According to DFT-LDA, tetragonal La1 Mg1 O4 Sc1 (I4mm) has a unit cell volume (14 atoms) of 166.1 Å³ and a volume per atom of 11.86 Å³.